r²SCAN gives Sb$_5$O$_6$(PO$_4$) (P2$_1$2$_1$2$_1$, No. 19) a NN P–O separation of 1.53 angstrom and a NN Sb–O separation of 1.94 angstrom.